First-principles data

With r²SCAN, we obtain for La2NiPd3Al4 [P-4m2, No. 115] an energy above hull of 50 meV/atom, a cohesive energy of 4.71 eV/atom, a states at Fermi level of 0.71 per eV per atom, an unenhanced Sommerfeld coefficient of 16.7 mJ/(mol K²) and a density of 6.58 g/cm³.
With r²SCAN, we obtain for Ti4CoNi [P4/mmm] an energy above hull of 9 meV/atom, a cohesive energy of 4.95 eV/atom, a states at Fermi level of 0.73 per eV per atom, an unenhanced Sommerfeld coefficient of 10.26 mJ/(mol K²) and a density of 5.93 g/cm³.
With PBEsol+DMFT, we obtain for TiCrP [P-62m] (+2.4% biaxial strain in the (0001) plane) an electronic heat capacity coefficient γ of 4.491 mJ/(mol K²).
With r²SCAN, we obtain for Ca8Pt2Sb [C2/m] an energy above hull of 90 meV/atom, a cohesive energy of 3.45 eV/atom, a states at Fermi level of 0.51 per eV per atom, an unenhanced Sommerfeld coefficient of 13.2 mJ/(mol K²), a density of 4.11 g/cm³ and a formation energy with spin-orbit coupling of -0.656 eV/atom.
Calculations on TiTa2Ge6 [C222] with PBEsol+DMFT yield an electronic heat capacity coefficient γ of 5.283 mJ/(mol K²).
Calculations on Y2PtN2 [I4/mmm, No. 139] with r²SCAN yield an energy above hull of 0.0 meV/atom, a cohesive energy of 6.32 eV/atom, a states at Fermi level of 0.05 per eV per atom, an unenhanced Sommerfeld coefficient of 0.60 mJ/(mol K²), a density of 8.87 g/cm³ and a formation energy with spin-orbit coupling of -1.609 eV/atom.
Calculations on MgPt7Bi2P2 [I4/mmm] with r²SCAN yield an energy above hull of 0.0 meV/atom, a cohesive energy of 4.96 eV/atom, a states at Fermi level of 0.45 per eV per atom, an unenhanced Sommerfeld coefficient of 12.7 mJ/(mol K²), a density of 13.74 g/cm³ and a formation energy with spin-orbit coupling of -0.504 eV/atom.
Calculations on LaMn2O5 [Pbam] with r2SCAN+U yield a vibrational entropy (50 K) of 6.4 J/(mol K), a vibrational entropy (100 K) of 28.8 J/(mol K), a vibrational entropy (200 K) of 86.4 J/(mol K), a vibrational entropy (298 K) of 140.0 J/(mol K), a vibrational entropy (600 K) of 259.2 J/(mol K) and a vibrational entropy (1000 K) of 356.0 J/(mol K).
Calculations on BaCu3SbO5 [P2221, No. 17] with PET-MAD, harmonic, at constant volume, on a structure that the potential relaxed and DFT didn't yield a harmonic heat capacity at 298 K by a learned potential of 202 J/(mol K).
With PET-OMAD-S (machine-learned potential), we obtain for HfSnO4 [P2/c] a lowest optical phonon at the zone centre (negative if imaginary) of 100.5 cm⁻¹, a mean linear thermal expansion coefficient at 300 K of 2.276 10⁻⁶/K, a mean Grüneisen parameter at 300 K of 0.488, a heat capacity at constant pressure at 300 K of 115.32 J/(mol K) and an entropy at 298.15 K of 121.20 J/(mol K).
With PBEsol+DMFT, we obtain for Al3W2V [P4/mmm, No. 123] an electronic heat capacity coefficient γ of 18.348 mJ/(mol K²).
With r²SCAN, we obtain for MgIrPdIn [F-43m] an energy above hull of 17 meV/atom, a cohesive energy of 4.34 eV/atom, a states at Fermi level of 0.38 per eV per atom, an unenhanced Sommerfeld coefficient of 3.64 mJ/(mol K²), a density of 11.27 g/cm³ and a formation energy with spin-orbit coupling of -0.491 eV/atom.
With r²SCAN, we obtain for Ca2Pt4AgSi3 [P-4m2] an energy above hull of 82 meV/atom, a cohesive energy of 5.23 eV/atom, a states at Fermi level of 0.50 per eV per atom, an unenhanced Sommerfeld coefficient of 11.7 mJ/(mol K²), a density of 9.65 g/cm³ and a formation energy with spin-orbit coupling of -0.834 eV/atom.
With r²SCAN, we obtain for SnGeSi6 [P-42m] a lowest optical phonon at the zone centre (negative if imaginary) of 92.61 cm⁻¹, a mean linear thermal expansion coefficient at 300 K of 3.373 10⁻⁶/K, a mean Grüneisen parameter at 300 K of 0.540, a heat capacity at constant pressure at 300 K of 167.44 J/(mol K) and an entropy at 298.15 K of 185.84 J/(mol K).
Calculations on the (11-20) surface of RuCo3 [P-6m2, No. 187] (film thickness 7.7 Å) with PBEsol+DMFT yield an electronic heat capacity coefficient γ of 71.32 mJ/(mol K²).
Calculations on NiSi2P3 [Cm, No. 8] with PBEsol+DMFT yield an electronic heat capacity coefficient γ of 5.364 mJ/(mol K²).
With r²SCAN, we obtain for YTiSb [I4/mmm, No. 139] an energy above hull of 54 meV/atom, a cohesive energy of 4.66 eV/atom, a states at Fermi level of 0.60 per eV per atom, an unenhanced Sommerfeld coefficient of 4.23 mJ/(mol K²), a density of 6.00 g/cm³ and a formation energy with spin-orbit coupling of -0.879 eV/atom.
Calculations on Ti2Os4ZnSi [R-3m, No. 166] (element: Zn) with r2SCAN, harmonic yield a ratio of the lowest phonon gap's upper edge to its lower (1 if there is no gap) by r2SCAN of 1.18, a zero-point energy by r2SCAN of 37.0 meV per atom, a vibrational entropy at 298 K by r2SCAN of 235.2 J/(mol K), a mean frequency of Zn's vibrations by r2SCAN of 199 cm⁻¹, a mean force constant of Zn by r2SCAN of 161 N/m and a root-mean-square displacement of Zn along one axis at 0 K by r2SCAN of 0.0377 Å.
With r²SCAN, we obtain for ScMn3Rh3P4 [P-6m2, No. 187] an energy above hull of 14 meV/atom, a cohesive energy of 4.87 eV/atom, a states at Fermi level of 0.14 per eV per atom, an unenhanced Sommerfeld coefficient of 3.5 mJ/(mol K²) and a density of 6.96 g/cm³.
Calculations on TiAlN2 [I41/amd, No. 141] with PBEsol+DMFT yield an electronic heat capacity coefficient γ of 3.612 mJ/(mol K²).
Calculations on ordered W0.5Mo0.5N [P3m1, No. 156] with PBEsol+DMFT yield an electronic heat capacity coefficient γ of 3.002 mJ/(mol K²).
With r2SCAN+rVV10, we obtain for Ca5Al9 [R-3m, No. 166] (temperature: 1150, phases: both) a change of enthalpy from crystal to melt at 1150 K, by ab initio dynamics of 295 kJ/mol, a change of volume from crystal to melt at 1150 K, by ab initio dynamics of 10.4 %, a density of the melt at 1150 K, by ab initio dynamics of 2.01 g/cm³, a mean diffusion coefficient of the melt's atoms at 1150 K, by ab initio dynamics of 1.5 10⁻⁵ cm²/s, a density of states at the Fermi level of the melt at 1150 K, by ab initio dynamics of 0.48 per eV and atom and a volume of the crystal at 1150 K, by ab initio dynamics of 23.71 Å³ per atom.
With r2SCAN+rVV10, we obtain for BiGeTe3 [C2/m, No. 12] a vibrational entropy (50 K) of 54.5 J/(mol K), a vibrational entropy (100 K) of 120.0 J/(mol K), a vibrational entropy (200 K) of 200.0 J/(mol K), a vibrational entropy (298 K) of 248.5 J/(mol K), a vibrational entropy (600 K) of 334.5 J/(mol K) and a vibrational entropy (1000 K) of 398.5 J/(mol K).
With PBEsol+DMFT, we obtain for Co3AgAl3 [I4mm, No. 107] an electronic heat capacity coefficient γ of 81.62 mJ/(mol K²).
Calculations on ScTi5N4 [C2/m, No. 12] with r2SCAN, harmonic, at constant volume yield a harmonic heat capacity at 298 K by r2SCAN of 188 J/(mol K).
With PBEsol+DMFT, we obtain for Y8Fe [P-62m] an electronic heat capacity coefficient γ of 49.788 mJ/(mol K²).
With r²SCAN, we obtain for BiRhS [P213, No. 198] an isochoric heat capacity (50 K) of 18.9 J/(mol K), an isochoric heat capacity (100 K) of 43.2 J/(mol K), an isochoric heat capacity (200 K) of 63.3 J/(mol K), an isochoric heat capacity (298 K) of 69.3 J/(mol K), an isochoric heat capacity (600 K) of 73.5 J/(mol K) and an isochoric heat capacity (1000 K) of 74.4 J/(mol K).
Calculations on ZrFeSi [Pnma, No. 62] with r²SCAN yield a vibrational entropy (50 K) of 3.3 J/(mol K), a vibrational entropy (100 K) of 17.7 J/(mol K), a vibrational entropy (200 K) of 50.1 J/(mol K), a vibrational entropy (298 K) of 75.0 J/(mol K), a vibrational entropy (600 K) of 123.9 J/(mol K) and a vibrational entropy (1000 K) of 161.4 J/(mol K).
With r²SCAN, we obtain for Pd3ZnIn2 [P4/mmm] an energy above hull of 25 meV/atom, a cohesive energy of 3.65 eV/atom, a states at Fermi level of 0.33 per eV per atom, an unenhanced Sommerfeld coefficient of 4.62 mJ/(mol K²) and a density of 10.45 g/cm³.
With r²SCAN, we obtain for CaNi2Ir3 [P6/mmm, No. 191] an energy above hull of 71 meV/atom, a cohesive energy of 5.67 eV/atom, a states at Fermi level of 0.88 per eV per atom, an unenhanced Sommerfeld coefficient of 12.48 mJ/(mol K²), a density of 12.95 g/cm³ and a formation energy with spin-orbit coupling of -0.226 eV/atom.
With PBEsol+DMFT, we obtain for the (001) surface of Ni2Cu [I41/amd, No. 141] (film thickness 10.5 Å) an electronic heat capacity coefficient γ of 48.78 mJ/(mol K²).
Calculations on Zr2Ti2C3 [C2/m] with r2SCAN+DMFT at 600 K with a fixed double counting yield a magnetic ions' share of the states at the poorer edge of the gap by DMFT, taken as 0 if there is no gap or a wide band sets it of 0.00 % and an electronic heat capacity coefficient by DMFT of 6.622 mJ/(mol K²).